DFT results

DFT-LDA gives double perovskite NaBa<sub>2</sub>O<sub>6</sub>I a conventional cell volume (40 atoms) of 552.2 Å³ and a volume per atom of 13.81 Å³.

DFT-LDA gives HfS3 [P21/m] a conventional cell volume of 152.4 Å³, a number of formula units Z of 2 and a volume per atom of 19.04 Å³.

r²SCAN gives NaSr<sub>5</sub>GeSe<sub>5</sub> [Amm2] a conventional cell volume (96 atoms) of 2909 Å³ and a volume per atom of 30.30 Å³.

SevenNet-0 (machine-learned potential) gives HT-lithium cobaltate a conventional cell volume (hexagonal axes, Z = 3) of 97.95 Å³.

MACE-MPA-0 (machine-learned potential) predicts that CdMg<sub>7</sub>O<sub>8</sub> [P3m1] has a conventional cell volume of 202.6 Å³, a number of formula units Z of 1 and a volume per atom of 12.66 Å³.

GGA-PBE gives wurtzite gallium(III) antimonide [P6<sub>3</sub>mc] a conventional cell volume (4 atoms) of 120.0 Å³ and a volume per atom of 30.00 Å³.

GGA-PBEsol gives Al<sub>7</sub>P<sub>2</sub>As<sub>3</sub>N<sub>2</sub> [R3m] a conventional cell volume (hexagonal axes) of 771.5 Å³ and a number of atoms in the cell of 42.

HSE gives AgTeO<sub>3</sub> [P2<sub>1</sub>/m] a conventional cell volume of 280.8 Å³ and a number of atoms in the cell of 20.